GaAsSe (space group R-3m) / r²SCAN+rVV10 / cell volume (hexagonal axes): 446.9 Å³ / number of atoms in the cell: 18
YAl2Ge2 (space group P-3m1) / r²SCAN / cell volume (Z = 1): 103.5 Å³
FeCo2NiPt2 (space group Cmmm) / r²SCAN / cell volume: 152.4 Å³ / number of atoms in the cell: 12
ordered Al0.5In0.5CuO2 (space group P-3m1) / r²SCAN / cell volume: 94.02 Å³ / number of atoms in the cell: 8 / volume per atom: 11.75 Å³
La2MgPt3Si4 (space group P-4m2) / r²SCAN / cell volume (Z = 1): 188.3 Å³
LaPtPdGa2 (space group P4/nmm) / PBEsol / cell volume: 191.1 Å³ / number of atoms in the cell: 10
δ-WC / PBE / cell volume: 20.99 Å³ / number of formula units Z: 1
NaPdO6I (space group P312) / PBEsol / cell volume: 118.2 Å³ / number of atoms in the cell: 9
W2Ru3Ni (space group Cm) / r²SCAN / cell volume (Z = 2): 167.4 Å³
K2Ba2Te3 (space group R-3m) / r²SCAN+rVV10 / cell volume (hexagonal axes): 850.1 Å³ / number of formula units Z: 3
Li6InN3 (space group P6_3/m) / r²SCAN / cell volume: 228.8 Å³ / number of atoms in the cell: 20 / volume per atom: 11.44 Å³
Ca4Ag4Bi4Ge4(OH)3Se14Cl (space group P2_1/m) / r²SCAN+rVV10 / cell volume (Z = 2): 1615 Å³
NaSrP (space group P-62m) / LDA / cell volume (Z = 3): 214.6 Å³
ordered ZrTa1.5Nb0.5N3 (space group P-6m2) / r²SCAN / cell volume (12 atoms): 132.2 Å³
BiCu3Ni4O12 (space group Im-3) / r²SCAN / cell volume (Z = 2): 373.2 Å³
SrCo7O9 (space group P4/mmm) / PBE+U / cell volume (Z = 1): 180.0 Å³
Cd2InAlO5 (space group P6_3/mmc) / r²SCAN / cell volume (Z = 2): 235.6 Å³
NiCl2 (space group P4_2nm) / SevenNet-l3i5 (machine-learned potential) / cell volume: 109.1 Å³ / number of formula units Z: 2
In2Ga2As3Bi (space group P3m1) / GFN1-xTB (tight binding) / cell volume (Z = 1): 227.1 Å³
Nb3WS8 (space group R-3m) / r²SCAN+D3(BJ) / cell volume (hexagonal axes, 36 atoms): 691.4 Å³
β-SrSi2 (space group I4_1/amd) / PBE / cell volume (12 atoms): 275.2 Å³
ScWRe2C3 (space group P3m1) / r²SCAN / cell volume (7 atoms): 78.54 Å³
foordite (SnNb2O6) / rev-vdW-DF2 / cell volume: 471.6 Å³ / number of atoms in the cell: 36
BaCuFeF7 (space group Cc) / r²SCAN / cell volume: 531.6 Å³ / number of formula units Z: 4 / volume per atom: 13.29 Å³